Simulation summary

* FePt2 [P-62m]: GGA-PBEsol total magnetic moment 3.79 μB per formula unit
* Pt$_{3}$Rh$_{2}$ [I4/mmm]: r²SCAN total magnetic moment 0.00 μB per formula unit
* N$_{2}$PoZr$_{2}$ [C2/c]: r²SCAN total magnetic moment 0.00 μB per formula unit
* FeIrPt6 [I4/mmm]: HISS (remark: other calculations of this phase find no net moment) total magnetic moment 5.69 μB per formula unit
* Al$_{6}$MoNb [C2/m]: SCAN+rVV10 (remark: another spin order may be lower) total magnetic moment 0.61 μB per formula unit
* Sc2TiB4N [R-3m]: r²SCAN total magnetic moment 0.00 μB per formula unit
* Li$_{3}$S$_{4}$Ta [P2/c]: HSE total magnetic moment 0.00 μB per formula unit
* LiTaN2 [Fd-3m]: r²SCAN total magnetic moment 0.00 μB per formula unit